When Zr$_{2}$SnC MAX phase is calculated with PBE0, the unit cell volume is 142.5 Å³ and the number of formula units Z is 2.
When BiFeSiO$_{5}$ in C2/c is calculated with hybrid DFT (HSE06), the volume of the unit cell (Z = 4) is 381.1 Å³ and the volume per atom is 11.91 Å³.
We ran DFT-PBEsol on In$_{3}$AlP$_{2}$Sb$_{2}$ in C2 and found that its volume of the conventional unit cell is 907.8 Å³ and its number of atoms in the cell is 32.
We ran PET-MAD-S 1.6+D3(BJ) (machine-learned potential) on Sc$_{2}$H$_{2}$ClBr$_{3}$ in P3m1 and found that its unit cell volume is 148.0 Å³ and its number of formula units Z is 1.